When MnFe2Pt (I4/mmm, #139) is calculated with DFT-PBEsol (remark: not the ground state), the cell volume (8 atoms) is 102.2 Å³.
We ran PET-OMAD-S (machine-learned potential) on Si-XII and found that its cell volume V (hexagonal axes) is 423.0 Å³, its number of atoms in the cell is 24 and its volume per atom is 17.63 Å³.
We ran DFT-PBEsol on zinc-blende CdTe (F-43m) and found that its unit cell volume (8 atoms) is 273.7 Å³.
We ran DFT-PBEsol on PbCa2F6 (P-3m1, #164) and found that its conventional cell volume (Z = 1) is 131.1 Å³.